| Crystal | Symmetry | System | Method | Remark | Result |
|---|---|---|---|---|---|
| Ni$_{3}$Zr$_{8}$N$_{8}$S$_{8}$ | R$\bar{3}$m | - | DFT (r2SCAN) | - | volume 14.9 Å³ per atom |
| Ge$_{4}$Te$_{3}$Se | R3m | conduction electrons | r2SCAN+SOC | The undoped crystal's own electrons and holes change the coefficient by 10 μV/K or more up to 10¹⁸ per cm³ at 300 K, up to 10¹⁹ at 600 K and up to 10²⁰ at 900 K, and the second set's often at heavier doping and lower temperature too. Those values, of which some even have their sign reversed, hang on the gap, and on giving electrons and holes the same relaxation time. r2SCAN usually makes a gap too narrow. HSE06 gives these bands a gap of 0.42 eV | Seebeck coefficient at 600 K (doping 1e+18 per cm³) 86 μV/K; Seebeck coefficient at 600 K (doping 1e+19 per cm³) -188 μV/K; Seebeck coefficient at 600 K (doping 1e+20 per cm³) -126 μV/K; Seebeck coefficient at 600 K (doping 1e+21 per cm³) -92 μV/K |
| LaPdPt$_{2}$ intermetallic | P4/mmm | - | DFT (r2SCAN) | - | states at Fermi level with spin-orbit coupling 0.35 per eV per atom |
| C$_{4}$H$_{9}$NO$_{4}$S | Pc | - | hybrid DFT (HSE06) | - | theoretical least direct gap 5.65 eV; theoretical band gap with spin-orbit coupling 5.45 eV |
| cobalt scandium tin oxide Co$_{2}$ScSnO$_{6}$ | R3 | (11$\bar{2}$0) facet, outermost layer 2 O, subsurface O and, on the other side, outermost layer O, subsurface 2 O | r2SCAN+U | - | mean surface energy 1.70 J/m²; filled surface states above valence top 0.63 eV; empty surface states below conduction bottom 0.26 eV; mean tensile surface stress averaged over directions 1.7 N/m |
| strontium platinum copper phosphide Sr$_{2}$PtCuP$_{2}$ | P$\bar{6}$m2 | (0001) facet, outermost layer a half layer of Sr, subsurface PtP | DFT (r2SCAN) | - | work function 1.97 eV |
| rubidium silver palladium telluride Rb$_{2}$Ag$_{2}$PdTe$_{3}$ | P2$_{1}$/m | - | r2SCAN+rVV10 | - | shear modulus 9 GPa; Young's modulus 26 GPa |
| BeCrCm3S7 | P63 | - | DFT (r2SCAN) | - | theoretical band gap with spin-orbit coupling 1.36 eV |
| calcium manganese oxide CaMn$_{2}$O$_{4}$ | P2$_{1}$/m | - | r2SCAN+U | - | nearest neighbours (Mn–O) 1.90 Å; nearest neighbours (Ca–O) 2.29 Å |
| Ti$_{2}$V$_{4}$As$_{3}$N$_{3}$ | C2/c | - | DFT (r2SCAN) | - | states at the Fermi level 0.42 per eV per atom |
| NbTe$_{2}$ (niobium ditelluride) | Fmm2 | - | r2SCAN+rVV10 | - | wavelength (dip in reflectance) 440 nm; reflectance (dip in reflectance) 35 % |
| Tl3Sr2USe6 | No. 12 | - | r2SCAN+rVV10 | - | hole mass (at 5° from the normal to the ab plane) 0.56 m_e; hole mass (along b) 1.2 m_e; hole mass (at 5° from a) 1.9 m_e |
| cavoite (CaV$_{3}$O$_{7}$) | - | - | r2SCAN+U | - | bulk modulus 59 GPa |
| lithium cadmium titanium carbide Li$_{2}$CdTi$_{6}$C$_{3}$ | Cm | - | AM05 | doubtful: it includes the strain energy of another functional's geometry | formation energy -0.45 eV per atom |
| LuOCl (lutetium oxychloride) | R$\bar{3}$m | - | r2SCAN+rVV10 shifted to the HSE06 gap | - | onset of direct absorption at 1 per μm 6.47 eV; theoretical onset above band gap 0.40 eV; onset of direct absorption at 10 per μm 6.87 eV; direct absorption at 589 nm 0.00 per μm; efficiency of an ideal solar cell 0.5 μm thick by direct absorption 0.0 % |
| strontium gallium germanide Sr$_{3}$Ga$_{4}$Ge$_{4}$ | C2/m | - | DFT (r2SCAN) | - | nearest neighbours (Ge–Ge) 2.52 Å; nearest neighbours (Ga–Ge) 2.53 Å; nearest neighbours (Sr–Ga) 3.16 Å; nearest neighbours (Sr–Ge) 3.20 Å |